First-principles data

1. AlNi$_{3}$YZn (P-62m): r²SCAN cell volume 262.6 Å³, number of formula units Z 3
2. ordered Nb$_{0.25}$Ta$_{0.75}$Si (Pmmm): PET-OMAD-S (machine-learned potential) cell volume (8 atoms) 123.5 Å³, volume per atom 15.44 Å³
3. K3Ga2(PO4)3 (Pna21): r²SCAN cell volume 1249 Å³, number of atoms in the cell 80
4. NaAs3O4I2 (Amm2): MACE-MPA-0 (machine-learned potential) cell volume 382.7 Å³, number of formula units Z 2